PBEsol run on H6RhY [R-3m] finished: unit cell volume (hexagonal axes) = 188.8 Å³, number of formula units Z = 3
r²SCAN+U run on Cs2Co2O5 [C2/c] finished: unit cell volume (Z = 4) = 671.0 Å³
PBEsol run on O4Rh2Zn [Fd-3m] finished: unit cell volume = 613.3 Å³, number of atoms in the cell = 56, volume per atom = 10.95 Å³
PBEsol run on AsGa8P3Sb4 [C2/m] finished: unit cell volume = 640.1 Å³, number of formula units Z = 2, volume per atom = 20.00 Å³
r2SCAN run on Al5CoCu3 [I-4m2] (remark: doubtful) finished: unit cell volume = 276.2 Å³, number of formula units Z = 2
r²SCAN+rVV10 run on HgZn2 [Cmcm] finished: unit cell volume (12 atoms) = 209.8 Å³
rVV10 run on GaPt3Ti2 [P4/mmm] finished: unit cell volume (6 atoms) = 97.56 Å³
PBEsol run on CGe2O8Sn [Cmm2] finished: unit cell volume = 232.2 Å³, number of atoms in the cell = 24